First-principles data

Calculations on rosiaite-type lead metaantimonate with PBE yield a volume of the conventional unit cell (Z = 1) of 138.0 Å³.
With LDA, we obtain for TiRe2S3Se3 in Cm, #8 a volume of the conventional unit cell (Z = 2) of 326.2 Å³ and a volume per atom of 18.12 Å³.